Computed values

Compound  Symmetry  Functional  Remark  Total magnetic moment per formula unit [μB]
orthorhombic LiAlCr$_2$V$_2$O$_8$  No. 36  r2SCAN+U  the magnetic order is undecided  6.00
Fe2Co3Ga  P-3m1  DFT-r2SCAN  -  10.0
orthorhombic SrBr$_2$·H$_2$O  No. 62  r2SCAN+rVV10  -  0.00
monoclinic PdTa$_2$S$_6$  No. 12  r2SCAN+rVV10  -  0.00
Mg40Zn7GeN32  Imm2  DFT-r2SCAN  -  0.00
trigonal RbTl$_3$(TeO$_3$)$_2$  No. 150  DFT-HSE06  -  0.00
Y3NbN4  Cmmm  DFT-r2SCAN  -  0.00
trigonal Ga$_2$As$_2$H$_2$ICl  No. 156  HSE06+D3  -  0.00